DFT results

r2SCAN meta-GGA run on VSi3 (space group Cmcm) finished: conventional cell volume = 227.2 Å³, number of formula units Z = 4, volume per atom = 14.20 Å³
MACE-MPA-0 (machine-learned potential) run on BaSr₂Zn (space group P4/mmm) finished: volume of the unit cell (4 atoms) = 172.8 Å³
RPBE run on KBiO2 (space group R-3m) finished: unit cell volume (hexagonal axes) = 226.7 Å³, number of formula units Z = 3
r2SCAN meta-GGA run on NaEuTi₂O₆ (space group Cm) finished: cell volume V (Z = 2) = 225.6 Å³
r2SCANh run on RuGa15Bi8P8 (space group P1) finished: conventional cell volume (Z = 1) = 798.1 Å³
HSE06 hybrid DFT run on Ta₄Au (space group Fmmm) finished: volume of the unit cell (Z = 4) = 357.1 Å³, volume per atom = 17.85 Å³
r2SCAN+rVV10 run on NH4CdCl3-type RbPbI₃ finished: volume of the conventional unit cell (20 atoms) = 846.6 Å³, volume per atom = 42.33 Å³
r2SCAN+rVV10 run on Ac₂CdSe₄ (space group Fd3̄m) finished: conventional cell volume = 1930 Å³, number of atoms in the cell = 56
PET-OMAD-S (machine-learned potential) run on Ti₂Nb₃N₅ (space group R3̄m) finished: volume of the unit cell (hexagonal axes, Z = 3) = 300.9 Å³, volume per atom = 10.03 Å³
r2SCAN meta-GGA run on Bi₂WO₆ (space group Pca2₁) finished: conventional cell volume = 499.3 Å³, number of atoms in the cell = 36, volume per atom = 13.87 Å³
DFT (PBEsol) run on LaAgPb (space group P6₃mc) finished: cell volume = 158.8 Å³, number of atoms in the cell = 6, volume per atom = 26.46 Å³
SCAN run on Hf2NbInC (space group P4/mmm) finished: cell volume (5 atoms) = 87.04 Å³